Calculated properties

hafnium tungsten carbide (HfW2C2) (space group C2/m); rVV10; calculated bandgap energy: 0.00 eV
Cs3Pb2I5Cl2 (space group I4/mmm); r²SCAN+rVV10; principal component of the electric field gradient at the lead site: -3.63 ×10²¹ V/m²; EFG asymmetry (Pb): 0.00; principal component of the electric field gradient at the chlorine site: 6.32 ×10²¹ V/m²; EFG asymmetry (Cl): 0.00; Cl quadrupolar coupling magnitude: 12.5 MHz; highest Cl NQR frequency: 6.25 MHz
intermetallic Ca8RhAg2 (space group C2/m); r2SCAN meta-GGA; elastic stiffness C44: 14.2 GPa; elastic stiffness C55: 10.6 GPa; elastic stiffness C66: 16.6 GPa; elastic stiffness C15: 2.7 GPa; elastic stiffness C25: -0.2 GPa; elastic stiffness C35: 1.5 GPa
V3SeS (space group Cmcm); r²SCAN+D3(BJ); ΔHf: -0.74 eV/atom
Rb3PrBi2Se6 (space group C2/m); r²SCAN+rVV10; electron effective mass mn* (density of states): 0.85 m₀; 300 K effective density of conduction-band states NC: 2e+19 cm⁻³; energy difference between the first and second conduction bands: 0.75 eV; mh: 1.1 m₀; hole density-of-states effective mass: 4.7 m₀; effective density of states in the valence band at room temperature: 2.5e+20 cm⁻³
C10H11BrO (space group P21); r²SCAN+rVV10; elastic stiffness C11: 19.4 GPa; elastic stiffness C12: 4.7 GPa; elastic stiffness C13: 6.6 GPa; elastic stiffness C22: 25.2 GPa; elastic stiffness C23: 7.7 GPa; elastic stiffness C33: 18.2 GPa
CuGeO3 (space group C2/m), at 300 K; r²SCAN+rVV10; cubic-to-harmonic force ratio in percent at classical thermal displacements: 17; percentage of the inverse lifetime of heat-carrying phonons due to four-phonon collisions: 6; off-diagonal contribution to lattice thermal conductivity in percent: 2
lanthanum silver telluride (LaAgTe2) (space group P2_1/c); r²SCAN+rVV10; mean Ag on-site force constant: 54 N/m; mean La on-site force constant: 81 N/m; mean Te on-site force constant: 87 N/m
NbB2(10-11) with a Fe3Al2Si4(010) overlayer; r²SCAN+rVV10; ideal work of separation (W_sep): 2.47 J/m^2; minimum interfacial distance: 2.03 Å; work function difference (film minus the substrate): -0.65 eV
C9H12O8Zn (space group P-1); r²SCAN+rVV10; elastic stiffness C44: 21.2 GPa; elastic stiffness C55: 9.3 GPa; elastic stiffness C66: 9.3 GPa; elastic stiffness C14: 2.8 GPa; elastic stiffness C15: -2.8 GPa; elastic stiffness C16: -0.8 GPa
ordered Sr0.5Ca0.5Au (space group P4/mmm); r2SCAN meta-GGA; reflectivity at 450 nm: 31 %; reflectivity at 550 nm: 31 %; reflectivity at 633 nm: 58 %; reflectivity at 650 nm: 61 %
Fm-3m CaS(100) on I41/amd TaBO4(110); r²SCAN+rVV10; ideal work of separation (W_sep): 0.52 J/m^2; minimum interfacial distance: 2.22 Å; interface dipole Δ: -1.21 eV
intermetallic ScMg2Pd (space group Cmcm); r2SCAN meta-GGA; nearest-neighbour Mg–Pd distance: 2.74 Å; nearest-neighbour Sc–Pd distance: 2.77 Å
yttrium iridium aluminum germanide (Y2IrAl4Ge2) (space group I4/mmm); r2SCAN meta-GGA; Fermi-level DOS projected onto Y 4d orbitals (per eV per Y atom): 0.46; Fermi-level DOS projected onto Ir 5d orbitals (per eV per Ir atom): 0.12; Fermi-level DOS projected onto Al 3p orbitals (per eV per Al atom): 0.089; Fermi-level DOS projected onto Ge 4s orbitals (per eV per Ge atom): 0.005; Fermi-level DOS projected onto Ge 4p orbitals (per eV per Ge atom): 0.14
La2STeH2 (space group P-3m1), +1% uniaxial strain along [1-100]; GGA-PBEsol; electron band mass: 0.31 m₀
CdZn4O5 (space group I-4m2); HSE06 hybrid DFT; calculated smallest direct band-gap energy Eg,dir: 1.89 eV; bandgap calculated with spin–orbit coupling (SOC): 1.88 eV